DFT results

At the MACE-MPA-0 (machine-learned potential) level, hexagonal NbCoSi [P-62m, No. 189] (remark: without LO-TO splitting) shows an ω_max(Γ) of 412 cm⁻¹. According to r²SCAN, monoclinic CoNi2Sn4 [C2/m, No. 12] has a reflectivity at 450 nm of 47 %, a reflectivity at 550 nm of 50 %, a reflectivity at 633 nm of 54 % and a reflectivity at 650 nm of 54 %. At the r²SCAN level, monoclinic YAu8In2 [C2/m, No. 12] shows a number of electrons in occupied 4d states per Y atom of 2.1, an occupied Y 4d band center relative to the Fermi level of -3.19 eV, a number of electrons in occupied 5d states per Au atom of 9.7, an occupied Au 5d band center relative to the Fermi level of -4.65 eV, a number of electrons in occupied 5s states per In atom of 1.4 and an occupied In 5s band center relative to the Fermi level of -5.89 eV. At the r2SCAN with hybrid band edges level, GaN covered by amorphous Ga0.8Hf0.2O1.6 (remark: a learned potential made the glass) shows a valence band discontinuity (barrier for holes) of 1.123 eV.